{"compound": "Ru2V2Ge", "space_group": "R-3m", "method": "phonons alone in r2SCAN, at 300 K", "mean free path of electrons at 300 K in r2SCAN [nm]": 8.8}
{"compound": "TiHf5C6", "space_group": "C2/m", "method": "phonons alone in r2SCAN, at 300 K", "mean free path of electrons at 300 K in r2SCAN [nm]": 20.6}
{"compound": "Bi2La3Te", "space_group": "C2/m", "method": "phonons alone in r2SCAN, at 300 K", "mean free path of electrons at 300 K in r2SCAN [nm]": 10.9}
{"compound": "Pd2YCaLi", "space_group": "Pnma", "method": "phonons alone in r2SCAN, at 300 K", "mean free path of electrons at 300 K in r2SCAN [nm]": 7.7}